cubic MgAl3O in No. 221
functional: DFT (r2SCAN)
conventional cell volume (5 atoms): 77.79 Å³

trigonal Sr2ZrVS6 in No. 164
functional: DFT (PBE)
unit cell volume: 230.4 Å³
number of atoms in the cell: 10
volume per atom: 23.04 Å³

orthorhombic Eu2HClF2 in No. 31
functional: DFT (r2SCAN)
cell volume (12 atoms): 206.8 Å³

tetragonal BaFe2SbAs in No. 107
functional: hybrid DFT (HSE06)
remark: doubtful: a missing or small moment may come from starting with too little spin, or none
conventional cell volume: 208.9 Å³
number of formula units Z: 2

cubic Ce3GaO in No. 221
functional: DFT (PBEsol)
unit cell volume: 106.0 Å³
number of atoms in the cell: 5

monoclinic AgInW2O8 in No. 13
functional: hybrid DFT (HSE06)
unit-cell volume (Z = 2): 306.5 Å³

monoclinic MgBe2Te3 in No. 9
functional: r2SCAN+rVV10
unit-cell volume (Z = 4): 617.3 Å³

triclinic C38H52N2Se2 in No. 2
functional: MACE-MPA-0+D3(BJ) (machine-learned potential)
unit cell volume (94 atoms): 930.5 Å³

triclinic C6H4F8N2O6 in No. 2
functional: PET-OMat-S+D3(BJ) (machine-learned potential)
volume of the conventional unit cell: 294.8 Å³
number of atoms in the cell: 26

Pt6Mn5Fe in C2/m
functional: DFT (PBEsol)
remark: doubtful
cell volume: 334.6 Å³
number of atoms in the cell: 24
volume per atom: 13.94 Å³

Ge2Te3 in C2/m
functional: r2SCAN+rVV10
unit cell volume (20 atoms): 708.8 Å³

monoclinic Ag16Cd7PtSi8Se24S8 in No. 8
functional: HSEsol
unit cell volume: 3050 Å³
number of atoms in the cell: 128